Simulation summary

crystal; symmetry; method; result
Pd4Ag3Bi; I4/mmm; DFT (r2SCAN); "magnitude of C_Q(Bi) 111 MHz; maximum bismuth nuclear quadrupole resonance (NQR) frequency 18.5 MHz"
LiPtIO6; P-31c, No. 163; hybrid DFT (HSE06); "computed smallest direct gap 3.83 eV; computed electronic band gap E_g with SOC included 3.75 eV; computed min. direct gap (incl. SOC) 3.79 eV"